AlCmO3 (R-3c), compare: elements; PBEsol; V_PBEsol 10.46 Å3/atom; PBEsol formation enthalpy ΔHf at 0 K -3.221 eV atom⁻¹; maximum local magnetic moment (PBEsol) 6.30 μ_B
NaBaFe2O6 (P4/mmm), compare: mixture; PBEsol; V_PBEsol 10.89 Å3/atom; PBEsol formation enthalpy ΔHf at 0 K -1.606 eV atom⁻¹; maximum local magnetic moment (PBEsol) 2.40 μ_B